With r2SCAN meta-GGA, we obtain for SrCuRuO5 (C2/c, no. 15) a hull distance of 100 meV/atom, a cohesive energy per atom of 4.75 eV/atom, a Fermi-level density of states of 0.40 per eV per atom, a bare electronic specific heat coefficient γ of 7.52 mJ/(mol K²) and a density of 5.47 g/cm^3. Calculations on Sc5O5N (C2/m, no. 12) with r2SCAN meta-GGA yield a hull distance of 47 meV/atom, a cohesive energy per atom of 6.85 eV/atom, a Fermi-level density of states of 0.25 per eV per atom, a bare electronic specific heat coefficient γ of 6.6 mJ/(mol K²) and a density of 4.14 g/cm^3. With PBEsol+DMFT, we obtain for Co2PdPt (P-1, no. 2) a γ of 97.00 mJ/(mol K²). Calculations on Ni4RhPt4 (I4/mmm) with r2SCAN meta-GGA yield a hull distance of 42 meV/atom, a cohesive energy per atom of 5.27 eV/atom, a Fermi-level density of states of 0.94 per eV per atom, a bare electronic specific heat coefficient γ of 19.98 mJ/(mol K²), a density of 15.53 g/cm^3 and a formation energy E_f calculated with spin–orbit coupling (SOC) of -0.068 eV/atom. With PBEsol+DMFT, we obtain for Mo3IrN (Pm-3m, no. 221) a γ of 11.275 mJ/(mol K²). Calculations on La2Pt2Zn (P4/mbm, no. 127) with r2SCAN meta-GGA yield a hull distance of 85 meV/atom, a cohesive energy per atom of 5.15 eV/atom, a Fermi-level density of states of 0.66 per eV per atom, a bare electronic specific heat coefficient γ of 7.75 mJ/(mol K²), a density of 10.22 g/cm^3 and a formation energy E_f calculated with spin–orbit coupling (SOC) of -0.972 eV/atom. Calculations on BaAu2Al2 (I4/mmm) with r2SCAN meta-GGA yield a hull distance of 24 meV/atom, a cohesive energy per atom of 3.88 eV/atom, a Fermi-level density of states of 0.53 per eV per atom, a bare electronic specific heat coefficient γ of 6.20 mJ/(mol K²), a density of 8.29 g/cm^3 and a formation energy E_f calculated with spin–orbit coupling (SOC) of -0.692 eV/atom. Calculations on Ba2LaAuO6 (R-3) (element: Au) with a learned potential, harmonic, at constant volume, on a structure that the potential relaxed and DFT didn't yield a harmonic heat capacity at 298 K by a learned potential of 204 J/(mol K). Calculations on Sc2FePt(110) surface (P4/mmm, no. 123) (6.7 Å thick film) with PBEsol+DMFT yield a γ of 57.72 mJ/(mol K²). Calculations on BaCu3O4 (Cmmm) with r2SCAN meta-GGA yield a ρ(300 K) of 5.37 g/cm^3, a bulk modulus K0 in the static approximation of 64 GPa, a modulus of hydrostatic compression at a temperature of 0 K of 62 GPa, a modulus of hydrostatic compression at a temperature of 300 K of 61 GPa, an isobaric heat capacity at room temperature of 168.0 J/(mol K) and a mass-specific heat capacity at room temperature of 0.429 J/(g K). With r2SCAN+rVV10, we obtain for silicon boron aluminum barium oxynitride glass (B/(Si+B+Al+Ba) = 0.17, Al/(Si+B+Al+Ba) = 0.09, Ba/(Si+B+Al+Ba) = 0.06, N/(N+O) = 0.21) (remark: a learned potential made the glass) a vibrational entropy at room temperature of 1.67 k_B per atom and a vibrational zero-point energy of 106 meV/atom. Calculations on Mg6GaBi (Amm2, no. 38) with r2SCAN meta-GGA yield a hull distance of 127 meV/atom, a cohesive energy per atom of 1.96 eV/atom, a Fermi-level density of states of 0.35 per eV per atom, a bare electronic specific heat coefficient γ of 6.56 mJ/(mol K²), a density of 3.90 g/cm^3 and a formation energy E_f calculated with spin–orbit coupling (SOC) of -0.026 eV/atom. With r2SCAN meta-GGA, we obtain for Y4Pd15Bi (P4/mmm, no. 123) a hull distance of 0.0 meV/atom, a cohesive energy per atom of 4.77 eV/atom, a Fermi-level density of states of 0.24 per eV per atom, a bare electronic specific heat coefficient γ of 11.2 mJ/(mol K²), a density of 10.45 g/cm^3 and a formation energy E_f calculated with spin–orbit coupling (SOC) of -0.741 eV/atom. Calculations on Nb3Mo3SnSi (R3) with r2SCAN meta-GGA yield a hull distance of 41 meV/atom, a cohesive energy per atom of 5.79 eV/atom, a Fermi-level density of states of 0.38 per eV per atom, a bare electronic specific heat coefficient γ of 7.20 mJ/(mol K²), a density of 8.97 g/cm^3 and a formation energy E_f calculated with spin–orbit coupling (SOC) of -0.272 eV/atom. Calculations on Cu-substituted Ni3Sn2 (1 of 12 Ni sites) with r2SCAN meta-GGA yield a ΔV/V on formation from the elements of -13.93 %, a formation energy (E_form) of -0.2508 eV/atom and a decomposition energy (compound minus competing phases) of 0.0031 eV/atom. With r2SCAN meta-GGA, we obtain for CaYbCu2Sb2 (P-3m1, no. 164) a hull distance of 0.0 meV/atom, a cohesive energy per atom of 3.62 eV/atom, a Fermi-level density of states of 0.22 per eV per atom, a bare electronic specific heat coefficient γ of 3.06 mJ/(mol K²), a density of 7.06 g/cm^3 and a formation energy E_f calculated with spin–orbit coupling (SOC) of -0.778 eV/atom.